Q: What does DFT-PBE give for DyPt2Ga [P6_3/mmc, no. 194] (remark: 4f moments left out)?
A: The magnetic moment per atom is 0.0 μB/atom.

Task: estimate the r2SCAN+U result for LiUF6 [R-3, no. 148] (remark: the magnetic order is undecided).
Answer: magnetic moment per atom 0.1 μB/atom

Task: estimate the r2SCAN+rVV10 result for ZnGaAlTe4 [I-4, no. 82].
Answer: magnetic moment per atom 0.0 μB/atom

Task: estimate the DFT-PBEsol result for TiNi2Sn [Fm-3m] (on the lattice of ScNi2Sn).
Answer: magnetic moment per atom 0.0 μB/atom

Q: What does WC give for TiNiGe [F-43m] (on the lattice of TiNiSb)?
A: The magnetic moment per atom is 0.0 μB/atom.

Q: What does DFT-r2SCAN give for LiSc2Ru [Fm-3m, no. 225]?
A: The magnetic moment per atom is 0.0 μB/atom.

Q: What does DFT-r2SCAN give for Co5NiPt2 [P4/mmm, no. 123]?
A: The magnetic moment per atom is 1.4 μB/atom.

Q: What does DFT-PBE give for RbPF6 [R-3m, no. 166]?
A: The magnetic moment per atom is 0.0 μB/atom.

Q: What does DFT-r2SCAN give for Ca2YH7 [P3m1, no. 156]?
A: The magnetic moment per atom is 0.0 μB/atom.

Task: estimate the DFT-PBEsol result for KNaMgTiO4 [I-4, no. 82].
Answer: magnetic moment per atom 0.0 μB/atom

Task: estimate the DFT-r2SCAN result for ZnAc2O4 [Cmce, no. 64].
Answer: magnetic moment per atom 0.0 μB/atom

Q: What does DFT-HSE06 give for AcGaO3 [R-3c, no. 167]?
A: The magnetic moment per atom is 0.0 μB/atom.

Task: estimate the r2SCAN+rVV10 result for SrSnBrF3 [P4/nmm, no. 129].
Answer: magnetic moment per atom 0.0 μB/atom

Q: What does r2SCAN+rVV10 give for K2ReF6 [P-3m1, no. 164]?
A: The magnetic moment per atom is 0.0 μB/atom.

Q: What does r2SCAN+rVV10 give for Ti3Te [Pm-3n, no. 223] (remark: the magnetic order is undecided)?
A: The magnetic moment per atom is 0.3 μB/atom.

Task: estimate the r2SCAN+rVV10 result for Lu2CSe [R-3m, no. 166].
Answer: magnetic moment per atom 0.0 μB/atom

Q: What does r2SCAN+U give for RaLa2CoO5 [Immm]?
A: The magnetic moment per atom is 0.0 μB/atom.

Task: estimate the r2SCAN+rVV10 result for NaPa3O8 [Pm, no. 6].
Answer: magnetic moment per atom 0.0 μB/atom

Task: estimate the r2SCAN+U+rVV10 result for Cr3O2Cl2 [C2/m, no. 12] (remark: the magnetic order is undecided).
Answer: magnetic moment per atom 0.6 μB/atom

Q: What does rev-vdW-DF2 give for K2CuCl3 [Cmcm, no. 63]?
A: The magnetic moment per atom is 0.0 μB/atom.

Task: estimate the rev-vdW-DF2 result for ZrTeSe [P3m1, no. 156].
Answer: magnetic moment per atom 0.0 μB/atom

Task: estimate the DFT-r2SCAN result for Ti4Ge2N3 [P6_3/mmc, no. 194].
Answer: magnetic moment per atom 0.0 μB/atom

Task: estimate the DFT-HSE06 result for InThF7 [C2, no. 5].
Answer: magnetic moment per atom 0.0 μB/atom

Task: estimate the DFT-r2SCAN result for Co2Ni2As3Te2 [R3m].
Answer: magnetic moment per atom 0.0 μB/atom

Task: estimate the DFT-r2SCAN result for ThP2 [P2_1/m, no. 11].
Answer: magnetic moment per atom 0.0 μB/atom

Q: What does DFT-r2SCAN give for TiO2 [I4/mmm, no. 139]?
A: The magnetic moment per atom is 0.0 μB/atom.

Q: What does DFT-r2SCAN give for Fe3PtB [Pm-3m]?
A: The magnetic moment per atom is 1.7 μB/atom.

Task: estimate the DFT-r2SCAN result for Nb2MoGe [P4_2/mmc, no. 131].
Answer: magnetic moment per atom 0.0 μB/atom

Q: What does DFT-r2SCAN give for HfCu4Be [R3m]?
A: The magnetic moment per atom is 0.0 μB/atom.

Task: estimate the r2SCAN+rVV10 result for Li3PO2S2 [Pc, no. 7].
Answer: magnetic moment per atom 0.0 μB/atom

Task: estimate the HSEsol result for Na2Li2BaTe3 [P4mm, no. 99].
Answer: magnetic moment per atom 0.0 μB/atom

Q: What does DFT-PBEsol give for Sc2TcPt [Fm-3m, no. 225]?
A: The magnetic moment per atom is 0.0 μB/atom.